Calculated properties

Compound, Symmetry, Method, Remark, Result
MnBi₂Te₄, R-3m, rev-vdW-DF2, -, unit cell volume (hexagonal axes) 662.5 Å³; number of formula units Z 3
Sc2RuPt3Si4, P-4m2, DFT (r2SCAN), -, unit cell volume (10 atoms) 160.6 Å³
PtPdTe₂S₂, Pm, optB88-vdW, -, unit cell volume 132.4 Å³; number of formula units Z 1
GdBO₃, Pnma, r2SCAN+rVV10, -, unit cell volume 218.8 Å³; number of formula units Z 4
B20 RuGe, P213, hybrid DFT (HSE06), -, unit cell volume (8 atoms) 112.5 Å³
AlSbO₄, I4₁md, r2SCAN+rVV10, -, unit cell volume (24 atoms) 243.6 Å³; volume per atom 10.15 Å³
Ni₂Pd₂Si, Cmmm, DFT (r2SCAN), -, unit cell volume (Z = 2) 133.4 Å³
Hf₂Pt₃Ni₃, Pmmm, MACE-MPA-0 (machine-learned potential), -, unit cell volume 117.9 Å³; number of atoms in the cell 8
CaNb₂Pt₂, I4/mmm, hybrid DFT (HSE06), -, unit cell volume 205.8 Å³; number of atoms in the cell 10
Hg₃Te₂Cl₂, I2₁3, rSCAN, -, unit cell volume 845.5 Å³; number of atoms in the cell 28
Tl2SrTe2, P4/nmm, rev-vdW-DF2, -, unit cell volume (10 atoms) 352.4 Å³
ZrZnInAl, Pmmm, DFT (r2SCAN), -, unit cell volume (Z = 1) 73.17 Å³
W₂Ti₂S₃Se₅, P3m1, PBE+D3(BJ), -, unit cell volume 233.1 Å³; number of formula units Z 1
Nb3Ge2, P4/mbm, DFT (r2SCAN), -, unit cell volume 167.3 Å³; number of atoms in the cell 10
Heusler TiMnCo₂, -, DFT (r2SCAN), -, unit cell volume 200.0 Å³; number of formula units Z 4
InPGe, P63/mmc, r2SCAN+SOC, doubtful: it relaxed to a cell whose proportions differ from the given one's by over 8%, unit cell volume 135.2 Å³; number of formula units Z 2